First-principles data

PbLa7GaAl7O24 (P1, no. 1), (1-10) surface
functional: r2SCAN
remark: may be polar
surface energy: 1.42 J/m²

LaZr3F15 (R3m, no. 160), free holes
functional: HSE06 + SOC
remark: The holes are so heavy that they may hop rather than move in bands, which the calculation assumes
S at carrier concentration 1e+18 cm⁻³ and T = 600 K: 814 μV/K
S at carrier concentration 1e+19 cm⁻³ and T = 600 K: 616 μV/K
S at carrier concentration 1e+20 cm⁻³ and T = 600 K: 417 μV/K
S at carrier concentration 1e+21 cm⁻³ and T = 600 K: 220 μV/K

YSc2Zn9 (R-3m, no. 166)
functional: r2SCAN
imaginary part of the interband dielectric function at 3 eV: 13
imaginary part of the interband dielectric function at 5 eV: 11

Cu(111) contact to ML GeSe
functional: r²SCAN+rVV10
unrelaxed separation energy per unit area: 1.19 J/m²
monolayer–substrate separation: 2.44 Å
work function Φ of the contact: 5.00 eV
ΔE_vac on adding the sheet: -0.494 eV

CsLiPb2Br6 (R3, no. 146)
functional: r²SCAN shifted to the HSE06 gap + SOC
theoretical offset of the absorption onset above the band gap: 0.09 eV
E_onset (direct absorption, α = 10/μm): 3.00 eV
α at 589 nm (direct transitions only): 0.00 per μm
ideal solar cell efficiency η (thickness L = 0.5 μm, direct absorption): 13.3 %

Ga5AlP4As2 (P3m1, no. 156), +1% [11-20] uniaxial strain
functional: WC
volume per atom: 21.7 Å³/atom

B5P3AsSb (R3m)
functional: r2SCAN
formation enthalpy: -0.14 eV per atom

NaCaP (F-43m, no. 216)
functional: PET-OMat-S (machine-learned potential)
formation enthalpy: -0.83 eV per atom

body-centered cubic V(110)/cubic ZnTe(110) stack
functional: r²SCAN+rVV10
remark: this method failed a lab check: work of separation
W_sep: 2.21 J/m²

Ba3SnTeS4 (Cmcm, no. 63), potassium at the barium position, 8f (0, 0.35, 0.02)
functional: r²SCAN+rVV10 with HSE06 band edges
remark: further charges may be stable
zero-phonon transition energy for electron capture by the q = 0 defect: 2.08 eV
relaxation energy E_rel (electron capture, initial charge 0): 0.83 eV
mean phonon energy of the q → q − 1 electron-capture transition with q = 0: 12 meV
S (Huang–Rhys, lower bound) for e⁻ capture at q = 0: 70.1
classical barrier height Eb for radiationless electron capture at defect charge 0: 0.47 eV
luminescence band maximum for radiative capture of an electron by the defect with charge 0: 1.25 eV

Ca3MgS4 (P4/mmm, no. 123)
functional: r²SCAN + SOC
SOC-induced split-off energy of the valence band: 0.090 eV
valence-band spin-splitting energy: 0.00 meV
valence-band spin-splitting coefficient α: 0.00 eV Å
conduction-band spin splitting: 0.00 meV
spin-splitting parameter α of the conduction band: 0.00 eV Å

amorphous In0.45Sn0.4W0.15O1.925
functional: r²SCAN+rVV10
remark: a learned potential made the glass
mass density: 6.779 g cm⁻³
elastic modulus (E): 99.250 GPa
average cation CN: 5.697
mean bond length: 2.075 Å
formation energy: -1.865 eV per atom